First-principles data

[r2SCAN+D3(BJ)-ATM] CaBrF in F-43m, #216: unit-cell volume (Z = 4) = 264.9 Å³
[MACE-MPA-0 (machine-learned potential)] Bi-I: unit-cell volume (hexagonal axes, 6 atoms) = 221.8 Å³
[r2SCAN meta-GGA] SrHf4(PO4)6 in R-3, #148: unit-cell volume (hexagonal axes) = 1525 Å³, number of atoms in the cell = 105
[r2SCAN meta-GGA] KAgReBr3Cl3 in P1, #1: unit-cell volume (9 atoms) = 275.8 Å³
[DFT-LDA] CsN3 in P4/mmm, #123: unit-cell volume = 80.65 Å³, number of atoms in the cell = 4
[MACE-MPA-0 (machine-learned potential)] Co6RuNi in Pmm2, #25: unit-cell volume (Z = 1) = 90.59 Å³
[DFT (PBE)] TiNiSi4 in R-3m, #166: unit-cell volume (hexagonal axes) = 268.4 Å³, number of formula units Z = 3, volume per atom = 14.91 Å³
[r2SCAN+rVV10] VSbO4 in P21/m, #11: unit-cell volume (12 atoms) = 182.8 Å³, volume per atom = 15.23 Å³
[MACE-MPA-0 (machine-learned potential)] LaZrN2 in R-3m, #166: unit-cell volume (hexagonal axes, Z = 3) = 176.5 Å³
[PET-OMat-S (machine-learned potential)] ZnGeN2 in P3m1, #156: unit-cell volume = 47.83 Å³, number of formula units Z = 1, volume per atom = 11.96 Å³
[r2SCAN meta-GGA] NaLiHg2I6 in Cm, #8: unit-cell volume (20 atoms) = 769.7 Å³, volume per atom = 38.48 Å³
[DFT-LDA] IrNiGe2 in Pmc21: unit-cell volume (Z = 2) = 111.6 Å³
[r2SCAN meta-GGA] LiSH in Cc, #9: unit-cell volume = 187.9 Å³, number of formula units Z = 4
[DFT (PBEsol)] double perovskite Cs2NaScCl6: unit-cell volume (Z = 4) = 1130 Å³
[r2SCAN+D4] KNa2H3 in Immm: unit-cell volume = 204.1 Å³, number of atoms in the cell = 12
[HSE06 hybrid DFT] scheelite-type YAsO4 in I41/a, #88: unit-cell volume = 278.9 Å³, number of atoms in the cell = 24
[PET-OMAD-S+D3(BJ) (machine-learned potential)] CdCl2 in P-4m2, #115: unit-cell volume = 79.61 Å³, number of atoms in the cell = 3
[MACE-MPA-0 (machine-learned potential)] Ti3Ni4 in I4/mmm, #139: unit-cell volume (14 atoms) = 183.7 Å³
[MACE-MPA-0+D3(BJ) (machine-learned potential)] CdZn2Se3 in P63mc, #186: unit-cell volume (12 atoms) = 296.9 Å³
[AM05] FeBr2 in P42/mnm, #136 (remark: not the ground state): unit-cell volume = 144.0 Å³, number of formula units Z = 2
[r2SCAN meta-GGA] Y2CuO4 in I4/mmm, #139: unit-cell volume = 171.9 Å³, number of atoms in the cell = 14
[r2SCAN meta-GGA] ZrIrCu in Cmcm: unit-cell volume = 196.2 Å³, number of atoms in the cell = 12
[PET-MAD-S 1.6 (machine-learned potential)] Pd2SnP in Pnma, #62: unit-cell volume (16 atoms) = 286.2 Å³
[r2SCAN meta-GGA] Hf3Co4Sb3 in P3m1, #156: unit-cell volume (Z = 1) = 170.5 Å³
[r2SCAN meta-GGA] Sr3LaNb3O12 in R3, #146: unit-cell volume (hexagonal axes) = 760.9 Å³, number of formula units Z = 3
[r2SCAN meta-GGA] Hf6O2N in P-31m, #162: unit-cell volume (Z = 1) = 137.5 Å³, volume per atom = 15.28 Å³
[DFT (PBEsol)] Fe3Si2 in R-3m, #166: unit-cell volume (hexagonal axes, 30 atoms) = 362.7 Å³
[r2SCAN meta-GGA] LaPt2Ga2 in P4/nmm: unit-cell volume (Z = 2) = 195.1 Å³
[DFT (PBEsol)] VSn2 in P6422, #181: unit-cell volume (9 atoms) = 171.4 Å³
[r2SCAN+SOC] WAl in P4/nmm: unit-cell volume (Z = 2) = 61.33 Å³, volume per atom = 15.33 Å³
[r2SCAN meta-GGA] Ni2SiP in Pbca, #61: unit-cell volume = 393.0 Å³, number of formula units Z = 8
[r2SCAN+rVV10] C10H8Br2CdN2 in Pban: unit-cell volume (Z = 2) = 566.7 Å³